Calculations on ordered Cs0.5K0.5I (P-3m1, #164) with DFT-PBE yield a unit cell volume of 212.8 Å³, a number of atoms in the cell of 4 and a volume per atom of 53.20 Å³.
With PBE+D3, we obtain for BaGa2Ge2O8 (P21/c) a unit cell volume (52 atoms) of 828.9 Å³.